We ran r2SCAN on LaYSi3 (space group Cmcm) (remark: metallic, and in good metals electrons carry most of the heat) and found that its ratio of bulk modulus to shear modulus is 1.57, its longitudinal sound velocity vL is 5.90 km s⁻¹, its vt is 3.46 km s⁻¹, its Debye-averaged speed of sound is 3.84 km s⁻¹, its ΘD is 410 K and its minimum lattice thermal conductivity κ_min is 0.92 W/m·K.

When Cs7O (space group P-6m2) is calculated with r2SCAN (remark: metallic, and in good metals electrons carry most of the heat), the ratio of bulk modulus to shear modulus is 2.49, the longitudinal sound velocity vL is 1.21 km s⁻¹, the vt is 0.62 km s⁻¹, the Debye-averaged speed of sound is 0.69 km s⁻¹, the ΘD is 45 K and the minimum lattice thermal conductivity κ_min is 0.07 W/m·K.